According to HSE06 + spin-orbit coupling, Al0.3125Ga0.6875As0.4375P0.5625/GaAs (substrate: GaAs(110)) has a conduction band offset ΔEc (positive if lower in Al0.3125Ga0.6875As0.4375P0.5625) of -0.268 eV, a valence band offset ΔEv (positive if lower in GaAs) of -0.365 eV, a computed Eg(Al0.3125Ga0.6875As0.4375P0.5625) of 1.938 eV and a computed Eg(GaAs) of 1.304 eV.
According to HSE06 + spin-orbit coupling, InxGa1−xAs (x = 0.5625)/In0.5Al0.5As0.0625P0.9375 (substrate: InP(001)) has a conduction band offset ΔEc (positive if lower in In0.5625Ga0.4375As) of 0.654 eV, a valence band offset ΔEv (positive if lower in In0.5Al0.5As0.0625P0.9375) of 0.541 eV, a computed Eg(In0.5625Ga0.4375As) of 0.601 eV and a computed Eg(In0.5Al0.5As0.0625P0.9375) of 1.80 eV.
At the HSE06 + spin-orbit coupling level, In0.875Al0.125As0.5625Sb0.4375/In0.5625Al0.4375As0.375Sb0.625 on GaSb(001) shows a conduction band offset ΔEc (positive if lower in In0.875Al0.125As0.5625Sb0.4375) of 0.533 eV, a valence band offset ΔEv (positive if lower in In0.5625Al0.4375As0.375Sb0.625) of 0.058 eV, a computed Eg(In0.875Al0.125As0.5625Sb0.4375) of 0.274 eV and a computed Eg(In0.5625Al0.4375As0.375Sb0.625) of 0.865 eV.
At the a dielectric-dependent hybrid + spin-orbit coupling level, LaxY1−xScO3 (x = 0.5)/SrZrxHf1−xO3 (x = 0.75) (substrate: SrZr0.75Hf0.25O3(001)) (remark: this method failed a lab check: barrier for electrons) shows a conduction band offset ΔEc (positive if lower in La0.5Y0.5ScO3) of -0.670 eV.